First-principles data

r2SCANh predicts that BaCa7W8O32 (barium calcium tungsten oxide) (No. 81) has a conventional cell volume of 642.7 Å³, a number of atoms in the cell of 48 and a volume per atom of 13.39 Å³.
r2SCAN+U+rVV10 predicts that Ni2TiRe2TeO14 (No. 143) has a volume of the conventional unit cell of 257.4 Å³ and a number of atoms in the cell of 20.
r2SCAN+D3(BJ) gives Ge3S5Se (No. 8) a conventional cell volume of 365.1 Å³ and a number of atoms in the cell of 18.
SevenNet-0 (machine-learned potential) predicts that alpha-quartz SiO2 (P3121) has a volume of the unit cell of 120.3 Å³ and a number of formula units Z of 3.
r²SCAN gives NiTaF6 (I4/mmm) a cell volume of 261.5 Å³ and a number of atoms in the cell of 16.
SCAN predicts that Sr3YAlNb4SiO14 (No. 4) has a cell volume of 628.3 Å³, a number of formula units Z of 2 and a volume per atom of 13.09 Å³.
HSEsol gives Tl2TeBr6 (No. 128) a volume of the conventional unit cell (Z = 2) of 583.4 Å³ and a volume per atom of 32.41 Å³.
GGA-PBEsol gives intermetallic YTi2Al4 (No. 139) a unit cell volume (Z = 2) of 251.8 Å³.
r2SCAN+rVV10 gives Ag2Al (Cmcm) a cell volume V of 194.6 Å³, a number of atoms in the cell of 12 and a volume per atom of 16.21 Å³.
PET-OMat-S (machine-learned potential) gives Fe3NiAs8 (iron nickel arsenide) (No. 10) a unit cell volume (12 atoms) of 186.2 Å³.
BEEF-vdW gives Mn3Al2Si3O12 (No. 230) a unit cell volume of 1624 Å³ and a number of atoms in the cell of 160.
r2SCAN+U gives AlCr7O12 (aluminum chromium oxide) (No. 148) a volume of the unit cell (hexagonal axes, 120 atoms) of 1147 Å³ and a volume per atom of 9.560 Å³.
r2SCAN+rVV10 predicts that C21H14IN (No. 2) has a unit cell volume of 788.8 Å³, a number of formula units Z of 2 and a volume per atom of 10.66 Å³.
GGA-PBEsol gives Li2SbNbO6 (No. 146) a cell volume V (hexagonal axes) of 337.0 Å³ and a number of formula units Z of 3.
r²SCAN predicts that intermetallic SrRhIrSn2 (No. 129) has a unit cell volume (Z = 2) of 221.3 Å³ and a volume per atom of 22.13 Å³.
MACE-MPA-0+D3(BJ) (machine-learned potential) gives ZrTiNi2Ge2 (P-4m2) a cell volume of 93.34 Å³ and a number of atoms in the cell of 6.
PBE+D3(BJ) predicts that ReVS3Te (No. 156) has a conventional cell volume of 105.5 Å³ and a number of formula units Z of 1.
PBE0 gives chromite (FeCr2O4) a volume of the unit cell of 585.8 Å³, a number of atoms in the cell of 56 and a volume per atom of 10.46 Å³.
BEEF-vdW gives SrCaSb (strontium calcium antimonide) (No. 139) a cell volume V (Z = 4) of 425.4 Å³ and a volume per atom of 35.45 Å³.
r2SCAN+U gives CsTl2NpCl6 (cesium thallium neptunium chloride) (No. 14) a volume of the unit cell of 719.0 Å³ and a number of formula units Z of 2.
r²SCAN predicts that intermetallic Ta3Pt4Cu (No. 47) has a cell volume of 124.9 Å³ and a number of atoms in the cell of 8.
GGA-PBEsol gives Ag4BC (No. 123) a unit-cell volume of 84.67 Å³ and a number of formula units Z of 1.
rSCAN predicts that SrAl2B2S7 (No. 155) has a cell volume V (hexagonal axes, Z = 3) of 961.9 Å³.
r²SCAN gives Li2Mg3S4 (lithium magnesium sulfide) (No. 166) a volume of the unit cell (hexagonal axes, 27 atoms) of 450.9 Å³.
r²SCAN predicts that Cu2GeTe3 (Imm2) has a unit cell volume (12 atoms) of 321.8 Å³.
r²SCAN predicts that intermetallic AuLi (No. 194) has a volume of the unit cell (4 atoms) of 73.37 Å³ and a volume per atom of 18.34 Å³.
r²SCAN gives CrCoPt6 (Fm-3m) a volume of the conventional unit cell of 468.8 Å³ and a number of formula units Z of 4.
GGA-PBEsol gives Ir4NiPd3Ge3Si5 (No. 6) a volume of the unit cell of 231.8 Å³, a number of formula units Z of 1 and a volume per atom of 14.49 Å³.
HSE predicts that La4Ga2SiGe5 (No. 5) has a unit cell volume of 560.1 Å³ and a number of formula units Z of 2.
r²SCAN gives intermetallic Ta2Fe3Co (No. 194) a volume of the conventional unit cell (12 atoms) of 160.1 Å³ and a volume per atom of 13.34 Å³.
r2SCAN+rVV10 predicts that KHg(OCN)3 (Pnma) has a volume of the conventional unit cell of 685.5 Å³ and a number of atoms in the cell of 44.
optB86b-vdW gives CuTa2S4 (copper tantalum sulfide) (No. 156) a conventional cell volume of 123.4 Å³, a number of formula units Z of 1 and a volume per atom of 17.63 Å³.